DFT results

Compound  Symmetry  Functional  Remark  Result  observed
triclinic HfNb2O5  No. 2  r²SCAN  the magnetic order is undecided  largest atomic moment 0.46 μB; magnetisation 0.05 T; lead of parallel spins over the best other order 0.0 meV per magnetic atom  -
Fe2AlVO6  R3  r²SCAN+U  -  largest atomic moment 3.92 μB; magnetisation 0.95 T; lead of parallel spins over the best other order -129 meV per magnetic atom  -
tetragonal Fe2MnV3  No. 123  r²SCAN  -  largest atomic moment 2.96 μB; magnetisation 0.28 T; size of the spin polarisation at Fermi level 54 %  -
tetragonal CeOs2Si2  No. 139  r²SCAN  -  largest atomic moment 0.80 μB; magnetisation 0.13 T; size of the spin polarisation at Fermi level 41 %; lead of parallel spins over the best other order 17 meV per magnetic atom  -
trigonal Ge3MgMn4  No. 162  r²SCAN  the magnetic order is undecided  largest atomic moment 3.74 μB; magnetisation 1.30 T; size of the spin polarisation at Fermi level 12 %; lead of parallel spins over the best other order 1 meV per magnetic atom  -
monoclinic As2CoMgO7  No. 5  r²SCAN+U  -  largest atomic moment 2.63 μB; magnetisation 0.00 T; lead of parallel spins over the best other order -1 meV per magnetic atom  -
monoclinic Ca2IrO6Pt  No. 14  r²SCAN  -  largest atomic moment 0.44 μB; magnetisation 0.00 T; lead of parallel spins over the best other order -8 meV per magnetic atom  -
orthorhombic CuO  No. 55  r²SCAN+U  -  largest atomic moment 0.64 μB; magnetisation 0.00 T; lead of parallel spins over the best other order -50 meV per magnetic atom  CuO (C2/c): ordered moment = 0.6 μB (for Cu, approximate)
triclinic Ni2O5Sn  No. 2  r²SCAN+U+rVV10  the magnetic order is undecided  largest atomic moment 1.64 μB; magnetisation 0.42 T; size of the spin polarisation at Fermi level 100 %; lead of parallel spins over the best other order 1 meV per magnetic atom  -
hexagonal NSb3Ti5  No. 193  r²SCAN  the magnetic order is undecided  largest atomic moment 0.13 μB; magnetisation 0.04 T; size of the spin polarisation at Fermi level 28 %; lead of parallel spins over the best other order 2 meV per magnetic atom  -
cubic AgMn15Ni16  No. 225  r²SCAN  -  largest atomic moment 3.79 μB; magnetisation 2.11 T; size of the spin polarisation at Fermi level 25 %; lead of parallel spins over the best other order 26 meV per magnetic atom  -
La3Ir3O11  Pn-3  r²SCAN  the magnetic order is undecided  largest atomic moment 0.44 μB; magnetisation 0.03 T; size of the spin polarisation at Fermi level 41 %; lead of parallel spins over the best other order -12 meV per magnetic atom  -
tetragonal Cr3Ni4V9  No. 111  r²SCAN  -  largest atomic moment 2.33 μB; magnetisation 0.01 T; size of the spin polarisation at Fermi level 5 %  -
triclinic Ag7GaMnSe8Sn3Te4  No. 1  r²SCAN+rVV10  -  largest atomic moment 4.23 μB; magnetisation 0.00 T; lead of parallel spins over the best other order -4 meV per magnetic atom  -
antiperovskite CuMn3N  -  r²SCAN  the magnetic order is undecided  largest atomic moment 3.18 μB; magnetisation 2.04 T; size of the spin polarisation at Fermi level 6 %; lead of parallel spins over the best other order 2.3 meV per magnetic atom  CuMn3N (tetragonal, P4/mmm): ordered moment = 2.85 μB (for Mn, Mn I and II sites, approximate)
tetragonal AlHf6Ru4Y  No. 123  r²SCAN  -  largest atomic moment 0.22 μB; magnetisation 0.00 T; size of the spin polarisation at Fermi level 0.00 %; lead of parallel spins over the best other order -21 meV per magnetic atom  -
monoclinic CoMgMo  No. 6  r²SCAN  the magnetic order is undecided  largest atomic moment 1.98 μB; magnetisation 0.43 T; size of the spin polarisation at Fermi level 30 %; lead of parallel spins over the best other order 3 meV per magnetic atom  -
triclinic Cu2O6V3  No. 2  r²SCAN+U  -  largest atomic moment 1.46 μB; magnetisation 0.00 T; lead of parallel spins over the best other order -11 meV per magnetic atom  -
orthorhombic NaO12Sr5Zn6  No. 31  r²SCAN  the magnetic order is undecided  largest atomic moment 0.10 μB; magnetisation 0.03 T; size of the spin polarisation at Fermi level 53 %; lead of parallel spins over the best other order 1 meV per magnetic atom  -
hexagonal CoNi3  No. 194  r²SCAN  -  largest atomic moment 2.08 μB; magnetisation 1.15 T; size of the spin polarisation at Fermi level 78 %; lead of parallel spins over the best other order 70 meV per magnetic atom  CoNi3 (Fm-3m): ordered moment = 1.9 μB (for Co, neutron diffraction), saturation moment per atom = 0.9 μB (extrapolated to 0 K and infinite field, magnetic induction)
La2MgMnO6  P21/c  r²SCAN+U  -  largest atomic moment 2.57 μB; magnetisation 0.00 T; lead of parallel spins over the best other order -3 meV per magnetic atom  -
cubic O4V3  No. 214  r²SCAN  -  largest atomic moment 1.64 μB; magnetisation 0.00 T; lead of parallel spins over the best other order -101 meV per magnetic atom  -
TiTa2Fe8Al  P3m1  r²SCAN  -  largest atomic moment 3.00 μB; magnetisation 1.17 T; size of the spin polarisation at Fermi level 7 %; lead of parallel spins over the best other order 35 meV per magnetic atom  -
orthorhombic BaIr2O5  No. 74  r²SCAN  -  largest atomic moment 0.47 μB; magnetisation 0.07 T; size of the spin polarisation at Fermi level 32 %; lead of parallel spins over the best other order 11 meV per magnetic atom  -